Calculated properties

compound  symmetry  method  result
TiVAl2  I4/mmm  PET-OMat-S (machine-learned potential)  volume of the unit cell 121.3 Å³; number of atoms in the cell 8
Fe2CoPd5  P4/mmm  GGA-PBEsol  volume of the unit cell 107.7 Å³; number of atoms in the cell 8; volume per atom 13.46 Å³
Ca2BiVO6  Cmc21  HSE06  volume of the unit cell (40 atoms) 596.0 Å³
Hf2N2S  Immm  PET-MAD-S 1.6 (machine-learned potential)  volume of the unit cell (Z = 2) 165.8 Å³; volume per atom 16.58 Å³
SrSiSb  R3  GGA-PBEsol  volume of the unit cell (hexagonal axes, 36 atoms) 1047 Å³; volume per atom 29.08 Å³
Hf8CoRhZn2  I4/mmm  r2SCAN+rVV10  volume of the unit cell (24 atoms) 448.7 Å³
Ta2HfSiC4  P3m1  PET-OMat-S (machine-learned potential)  volume of the unit cell 110.0 Å³; number of formula units Z 1
Yb2ScInO  P4/mmm  HSE06  volume of the unit cell 105.5 Å³; number of atoms in the cell 5